Simulation summary

Calculations on HfAgCuIn in F-43m, No. 216 with SCAN yield a unit cell volume of 275.0 Å³, a number of atoms in the cell of 16 and a volume per atom of 17.19 Å³.
Calculations on In5PAs3Sb in Imm2, No. 44 with DFT (PBEsol) yield a unit cell volume (20 atoms) of 576.4 Å³.
With vdW-DF-cx, we obtain for KBrF2 in R-3m, No. 166 a unit cell volume (hexagonal axes, 12 atoms) of 296.7 Å³.
With DFT (PBEsol), we obtain for SrCaCdGa in F-43m a unit cell volume (Z = 4) of 439.2 Å³.
Calculations on Cs2PdSe2 in Pbam, No. 55 with r2SCAN+D3(BJ) yield a unit cell volume (Z = 2) of 320.2 Å³.
With hybrid DFT (HSE06), we obtain for BiAuO2 in Cmcm a unit cell volume (16 atoms) of 324.6 Å³.
With PET-MAD-S 1.6+D3(BJ) (machine-learned potential), we obtain for NaBaHgBi in F-43m a unit cell volume of 526.9 Å³ and a number of atoms in the cell of 16.
With SevenNet-l3i5 (machine-learned potential), we obtain for Ag8Cu in P-31m a unit cell volume (9 atoms) of 157.0 Å³ and a volume per atom of 17.45 Å³.
Calculations on CoMnCr4Se8 in F-43m, No. 216 with DFT (r2SCAN) (remark: not the ground state) yield a unit cell volume of 1185 Å³ and a number of atoms in the cell of 56.
With SevenNet-l3i5+D3(BJ) (machine-learned potential), we obtain for Sc2AsPO8 in I-4m2, No. 119 a unit cell volume of 268.7 Å³, a number of atoms in the cell of 24 and a volume per atom of 11.20 Å³.
Calculations on cubic LaAlO3 with DFT (LDA) yield a unit cell volume (Z = 1) of 52.50 Å³ and a volume per atom of 10.50 Å³.
With DFT (r2SCAN), we obtain for In7AlAs8 in F-43m, No. 216 a unit cell volume of 1774 Å³ and a number of formula units Z of 4.
With AM05, we obtain for LuCoC2 in Amm2, No. 38 a unit cell volume (8 atoms) of 88.48 Å³.
With DFT (PBEsol), we obtain for IrCoSi2 in P2_1, No. 4 a unit cell volume (8 atoms) of 96.28 Å³.
Calculations on Sr7Bi2Sn23O32 in P1, No. 1 with DFT (r2SCAN) yield a unit cell volume of 1205 Å³ and a number of formula units Z of 1.
Calculations on Ca3HfMoO7 in I4mm, No. 107 with MACE-MPA-0 (machine-learned potential) yield a unit cell volume (Z = 2) of 330.2 Å³.